Simulation summary

SrCd2O3 (Immm)
functional: PBEsol
formation energy per atom: -1.60 eV atom⁻¹

hexagonal chromium nitride (P-6m2)
functional: MACE-MPA-0 (machine-learned potential)
formation energy per atom: -0.45 eV atom⁻¹
experiment: CrN (Fm-3m): formation enthalpy = -28.26 kcal/mol, or -0.6127 eV/atom (298 K)

monoclinic C14H10ClN3S2 (P21)
functional: r²SCAN+rVV10
formation energy per atom: 0.07 eV atom⁻¹

cubic Li6NO5I (F-43m)
functional: r²SCAN
formation energy per atom: -1.48 eV atom⁻¹

Ti2O3 (Immm)
functional: r²SCAN
formation energy per atom: -3.18 eV atom⁻¹
experiment: Ti2O3 (R-3c): formation enthalpy = -1521.6 kJ/mol (298 K)

hexagonal LiTaSeS (P63mc)
functional: r²SCAN
formation energy per atom: -1.29 eV atom⁻¹

cubic Cs2NaAlF6 (cesium sodium aluminum fluoride) (Fm-3m)
functional: r²SCAN
formation energy per atom: -3.42 eV atom⁻¹

monoclinic ordered Al2Te1.5S1.5 (Cm)
functional: r²SCAN
formation energy per atom: -0.91 eV atom⁻¹

monoclinic Na2PrErSe4 (sodium praseodymium erbium selenide) (P2/m)
functional: r²SCAN+rVV10
formation energy per atom: -1.96 eV atom⁻¹

tetragonal La-In compound La3In2 (P4/mbm)
functional: r²SCAN
formation energy per atom: -0.53 eV atom⁻¹

SnTe0.5Sb0.5 (Fm-3m), random alloy
functional: r²SCAN+rVV10
formation energy per atom: -0.12 eV atom⁻¹

orthorhombic MgHg2Te3 (magnesium mercury telluride) (Cmc21)
functional: WC
formation energy per atom: -0.37 eV atom⁻¹

C6H6N4S4 (C2/c)
functional: r²SCAN+rVV10
formation energy per atom: 0.11 eV atom⁻¹

monoclinic Tl2UPu2S6 (thallium uranium plutonium sulfide) (C2/m)
functional: r²SCAN+rVV10
formation energy per atom: -1.56 eV atom⁻¹

Y0.75Zr0.25B2 (P6/mmm), random alloy
functional: r²SCAN
formation energy per atom: -0.72 eV atom⁻¹

trigonal Mg2CoI6 (magnesium cobalt iodide) (P-31m)
functional: r²SCAN+U+rVV10
formation energy per atom: -0.90 eV atom⁻¹

AuScHfO5 (P21)
functional: r²SCAN
formation energy per atom: -2.66 eV atom⁻¹

cubic CsRbV2N4 (cesium rubidium vanadium nitride) (F-43m)
functional: HSE06
formation energy per atom: -0.84 eV atom⁻¹

orthorhombic Bi3TaO7 (bismuth tantalum oxide) (C2221)
functional: r²SCAN+rVV10
formation energy per atom: -1.95 eV atom⁻¹

MnFe3Pt3Ni (Pmm2)
functional: r²SCAN
remark: doubtful: it includes the strain energy of another functional's geometry
formation energy per atom: -0.30 eV atom⁻¹

hexagonal Ca3C3Se (P-6m2)
functional: r²SCAN
formation energy per atom: -0.77 eV atom⁻¹

monoclinic Th4SiBi3 (P2/c)
functional: r²SCAN+rVV10
formation energy per atom: -0.79 eV atom⁻¹

Er2GeO5 (C2/c)
functional: HSE06
formation energy per atom: -3.08 eV atom⁻¹

trigonal TiPtTe4 (titanium platinum telluride) (P-3m1)
functional: rev-vdW-DF2
formation energy per atom: -0.52 eV atom⁻¹